First-principles data

RbVI3 (P63/mmc) by LDA+U (remark: not the ground state) → net moment 3.0 μB per formula unit
orthorhombic Rb2SeS (Cmcm) by r2SCAN+rVV10 → total magnetic moment 0.00 μB per formula unit
AlB2-type zirconium boride (P6/mmm) by DFT (PBE) → magnetic moment per formula unit 0.00 μB
FeCo3Pd2 (P-3m1) by hybrid DFT (HSE06) (remark: another spin order may be lower) → net moment 9.69 μB per formula unit
trigonal Li2CaTiO4 (P3121) by DFT (r2SCAN) → total magnetic moment 0.00 μB/formula unit
RbSc3Ta2W2O16 (P2/c) by hybrid DFT (HSE06) → magnetic moment per formula unit 0.00 μB
tetragonal bismuth scandium oxide (BiScO3) (I4/m) by DFT (r2SCAN) → net moment per formula unit 0.00 μB
Ti2Ge (P-62m) by DFT (r2SCAN) → net moment 0.00 μB/formula unit
Sc2B2Cl (P63/mmc) by r2SCAN+rVV10 → total magnetic moment 0.00 μB/formula unit
rhombohedral indium manganite (MnInO3) (R3m) by DFT (r2SCAN) (remark: the magnetic order is undecided) → net moment 0.00 μB per formula unit
cubic Sr2TiRuO6 (Fm-3m) by DFT (PBEsol) (remark: doubtful: two programs disagree under PBEsol) → total spin moment per formula unit 1.9 μB
AlTi15O32 (Fmmm) by r2SCAN+U → magnetic moment 0.00 μB/formula unit